[r2SCAN+D3(BJ)] La3H2FCl6 (Cm, #8): average distance between H and its 3 nearest neighbours = 2.344 Å, average distance between F and its 3 nearest neighbours = 2.394 Å
[r2SCAN+U] BaCaVO(PO4)2 (P2_1/c, #14): hole effective mass along the b axis = 13 m0, m* of holes at 5° from the normal to (100) = 30 m0
[r2SCAN] Ta5Si3N (P6_3/mcm, #193): nearest-neighbour bond length d(Ta–N) = 2.21 Å, nearest-neighbour bond length d(Ta–Si) = 2.62 Å
[r2SCAN+rVV10] Li2ZrBr6 (P-31m, #162): distance to the convex hull = 0.0 meV/atom, cohesive energy of the solid = 3.69 eV per atom, ρ = 4.06 g/cm^3
[r2SCAN] Sc4Ir7Ge6 (Im-3m, #229): ρ = 12.05 g/cm^3, E_compound − E_competing phases = -109 meV/atom, cohesive energy of the solid = 6.18 eV per atom, density of states at the Fermi level = 0.38 per eV per atom
[r2SCAN+rVV10] I4/mcm Zr2Ni(110)/Fddd titanium disilicide (001): separation work = 3.60 J m⁻², closest atomic contact across the interface = 2.67 Å, contact potential V_c = -0.0559 eV
[r2SCAN+rVV10] NH4CN7 (P2_1, #4): V_zz(C) = -1.12 ×10²¹ V/m², C quadrupolar asymmetry parameter η_Q = 0.68
[r2SCAN] Sr3ErRhO6 (R-3c, #167): B_0 = 120 GPa
[the RPA on the bulk modulus (on r2SCAN's orbitals)] pyrite-type ZnSe2 (Pa-3, #205): B_0 (RPA) = 70.4 GPa
[r2SCAN+rVV10] Cu2ZnSiSe4 (I-4, #82): shear modulus = 32 GPa, E-modulus = 83 GPa
[HSE03] Gd2CuO4 (I4/mmm, #139): maximum atom-resolved spin moment = 6.842 μB
[r2SCAN] TcPt3 (I4/mmm, #139): Bader volume averaged over Tc sites = 12.9 Å3, Bader volume averaged over Pt sites = 15.7 Å3